Computed values

With r2SCAN meta-GGA, we obtain for Ru3 Ta2 (I4/mmm, No. 139) a unit-cell volume (10 atoms) of 156.8 Å³.

With r2SCAN meta-GGA, we obtain for Co1 Cr1 Mn1 Si1 (F-43m, No. 216) a volume of the unit cell of 187.2 Å³ and a number of atoms in the cell of 16.

Calculations on Al1 Ga3 Y2 Zn4 (C222, No. 21) with DFT (PBEsol) yield a volume of the unit cell of 351.8 Å³, a number of formula units Z of 2 and a volume per atom of 17.59 Å³.

With r2SCAN meta-GGA, we obtain for Cs2 F9 Tl7 (P3, No. 143) a cell volume (Z = 1) of 428.6 Å³ and a volume per atom of 23.81 Å³.

With r2SCAN meta-GGA, we obtain for Cu8 Si1 (I4/mmm, No. 139) a conventional cell volume of 207.2 Å³ and a number of formula units Z of 2.

Calculations on CsRbSn2O3 (R-3m) with HSE06+D3 yield a unit cell volume (hexagonal axes) of 494.3 Å³, a number of atoms in the cell of 21 and a volume per atom of 23.54 Å³.

Calculations on K2SO4 (Pnma) with r2SCAN+rVV10 yield a unit cell volume (Z = 4) of 417.5 Å³ and a volume per atom of 14.91 Å³.

With DFT (PBEsol), we obtain for Al1 As5 In6 P2 (Cm, No. 8) a unit cell volume (28 atoms) of 743.6 Å³ and a volume per atom of 26.56 Å³.

With DFT-LDA, we obtain for Al1 Ba1 Ge1 H1 (P3m1, No. 156) a volume of the unit cell (Z = 1) of 80.69 Å³.

With r2SCAN+rVV10, we obtain for Hf4Nb8TlSi12Sb8Te4 (Cm) a unit cell volume (Z = 2) of 1516 Å³.

With r2SCAN+rVV10, we obtain for Fe1 Ga2 Te5 (Pmma, No. 51) a volume of the conventional unit cell (16 atoms) of 468.6 Å³.

With rVV10, we obtain for SnMo3Te8 (Pmm2) a unit-cell volume (12 atoms) of 339.3 Å³ and a volume per atom of 28.27 Å³.

With r2SCAN meta-GGA, we obtain for VCoBe2 (I4/mmm) a conventional cell volume of 78.32 Å³ and a number of atoms in the cell of 8.

With r2SCAN+rVV10, we obtain for Se3 Te1 W2 (P-6m2, No. 187) a cell volume V of 263.4 Å³, a number of formula units Z of 2 and a volume per atom of 21.95 Å³.

Calculations on cubic double perovskite strontium nickel tungstate with r2SCAN meta-GGA yield a cell volume (40 atoms) of 492.0 Å³.

Calculations on Bi2 Br3 I1 La2 O4 (I4mm, No. 107) with PBEsol+D3(BJ) (remark: doubtful: it relaxed to a cell whose proportions differ from the given one's by over 8%) yield a volume of the unit cell of 493.5 Å³, a number of atoms in the cell of 24 and a volume per atom of 20.56 Å³.

Calculations on Cs1 K1 Pd1 Si2 (P-6m2, No. 187) with HSE12 yield a unit-cell volume (5 atoms) of 208.0 Å³.

With PET-OMat-S (machine-learned potential), we obtain for ordered PbS0.4Se0.6 (Immm, No. 71) a cell volume (20 atoms) of 576.8 Å³.

Calculations on barium aluminum tantalate (Fm-3m, No. 225) with r2SCAN+D3(BJ) yield a unit-cell volume of 502.6 Å³ and a number of atoms in the cell of 40.

With r2SCAN meta-GGA, we obtain for Ce1 Dy1 Ho2 N4 (P2/m, No. 10) a volume of the conventional unit cell of 118.6 Å³ and a number of atoms in the cell of 8.

With DFT (PBEsol), we obtain for manganese dioxide (Pa-3, No. 205) a unit-cell volume of 101.9 Å³, a number of formula units Z of 4 and a volume per atom of 8.493 Å³.

Calculations on B3 Ni1 Ti2 (R-3m, No. 166) with r2SCAN meta-GGA yield a cell volume (hexagonal axes) of 350.6 Å³, a number of formula units Z of 6 and a volume per atom of 9.740 Å³.

With DFT (PBEsol), we obtain for In1 P3 S3 Tl4 (Pmm2, No. 25) a unit cell volume (11 atoms) of 302.9 Å³.

With PET-OMat-S (machine-learned potential), we obtain for Hg1 Se1 Te2 Zn2 (P3m1, No. 156) a unit cell volume of 179.2 Å³ and a number of atoms in the cell of 6.